Calculated properties

Nb3B2 (niobium boride) [P4/mbm, #127] was studied in DFT-r2SCAN, where its 1D u_rms(Nb) at 298 K equals 0.046 Å and its 1D u_rms(B) at 298 K equals 0.064 Å.
Within DFT-r2SCAN, intermetallic TiZn12 [I4/mmm, #139] is found to have an electronic density of states at the Fermi level N(E_F) of 0.21 per eV per atom.